With r²SCAN+rVV10, we obtain for Br₄I₂NiSe₂ (P1̄) a unit cell volume (Z = 1) of 288.3 Å³.

Calculations on C₄Th₃U (P4/mmm) with r²SCAN+rVV10 yield a unit cell volume of 146.4 Å³, a number of formula units Z of 1 and a volume per atom of 18.30 Å³.

With PBEsol, we obtain for Ag₂S₂SnTe (Cmc2₁) a unit cell volume (Z = 4) of 628.7 Å³ and a volume per atom of 26.20 Å³.

With r²SCAN, we obtain for ordered HgSe₀.₅Te₀.₅ (R3m) a unit cell volume (hexagonal axes, 12 atoms) of 391.3 Å³.

With Stillinger-Weber (force field), we obtain for Cd4Zn3S6Se (R3m) a unit cell volume (hexagonal axes) of 962.1 Å³, a number of atoms in the cell of 42 and a volume per atom of 22.91 Å³.

Calculations on HgMgTe₂ (P3m1) with PBE yield a unit cell volume of 143.8 Å³ and a number of formula units Z of 1.

Calculations on MoO₄W (P4̄2₁m) with PBE yield a unit cell volume of 136.1 Å³ and a number of formula units Z of 2.

Calculations on F₆HgV (R3̄) with PBEsol yield a unit cell volume (hexagonal axes) of 338.0 Å³ and a number of atoms in the cell of 24.

Calculations on orthorhombic IrV with r²SCAN yield a unit cell volume (Z = 4) of 108.6 Å³ and a volume per atom of 13.57 Å³.

Calculations on BaBiPd (P2₁3) with r²SCAN+rVV10 yield a unit cell volume (12 atoms) of 379.8 Å³.

With LDA, we obtain for Ni₃Sb (Pm3̄m) a unit cell volume (4 atoms) of 48.13 Å³.

With r²SCAN, we obtain for GaAlB2N4 (Pm) a unit cell volume of 65.85 Å³ and a number of formula units Z of 1.

Calculations on Hf₄Ru₃Zn (Pmmm) with r²SCAN yield a unit cell volume (Z = 1) of 136.8 Å³.

Calculations on Hf₁₁O₂₄Pd (P1) with r²SCAN yield a unit cell volume (Z = 1) of 414.4 Å³ and a volume per atom of 11.51 Å³.

With PBEsol, we obtain for ScPO₄ (scandium(III) phosphate) (P6₂22) a unit cell volume of 321.2 Å³ and a number of atoms in the cell of 18.

Calculations on FeMnO₅Sr₂ (I4mm) with r²SCAN yield a unit cell volume of 233.5 Å³, a number of atoms in the cell of 18 and a volume per atom of 12.97 Å³.

Calculations on Cu₂₃MnO₂₄ (P1̄) with r²SCAN+U yield a unit cell volume of 517.4 Å³ and a number of formula units Z of 1.

With PBEsol, we obtain for BaMg₂Sb₂ (I4/mmm) a unit cell volume (Z = 2) of 298.1 Å³.

With PET-OMAD-S (machine-learned potential), we obtain for GeNb₂Si₂TaTi₃ (Imm2) a unit cell volume (Z = 4) of 565.8 Å³ and a volume per atom of 15.72 Å³.

Calculations on Pd5Ag2Sb (I4/mmm) with r²SCAN yield a unit cell volume (16 atoms) of 257.6 Å³ and a volume per atom of 16.10 Å³.

With r²SCAN, we obtain for SiSn₇ (R3m) a unit cell volume (hexagonal axes) of 798.8 Å³ and a number of formula units Z of 3.

With PBEsol, we obtain for Fe12Ga3Ge (Imm2) a unit cell volume of 374.8 Å³, a number of formula units Z of 2 and a volume per atom of 11.71 Å³.

Calculations on AuCoPd₂ (P4/mmm) with EAM (force field) yield a unit cell volume (Z = 1) of 58.01 Å³.

With r²SCAN, we obtain for In₂N₅Sc₃ (R3m) a unit cell volume (hexagonal axes) of 449.5 Å³, a number of formula units Z of 3 and a volume per atom of 14.98 Å³.

With PBEsol, we obtain for rock-salt manganous oxide (remark: not the ground state) a unit cell volume of 81.85 Å³ and a number of atoms in the cell of 8.

Calculations on SrMnIn3 (Pm-3m) with MACE-MPA-0+D3(BJ) (machine-learned potential) yield a unit cell volume (Z = 1) of 130.8 Å³ and a volume per atom of 26.16 Å³.

With r²SCAN, we obtain for SrO (strontium monoxide) (Pm) a unit cell volume (18 atoms) of 349.7 Å³.

Calculations on V2B2O5 (P-1) with r²SCAN+U yield a unit cell volume (Z = 2) of 181.4 Å³.

Calculations on Al7CrRu8O32 (P-1) with r²SCAN yield a unit cell volume (Z = 1) of 470.9 Å³.

Calculations on CaMnN₂ (P6₃/mmc) with PET-OMat-S (machine-learned potential) yield a unit cell volume (8 atoms) of 87.57 Å³.

With MACE-MPA-0 (machine-learned potential), we obtain for Hf₂O₈TiZr (Amm2) a unit cell volume (24 atoms) of 268.5 Å³.

With r²SCAN+rVV10, we obtain for Ba₅I₄Pd (C2/m) a unit cell volume (Z = 2) of 833.2 Å³.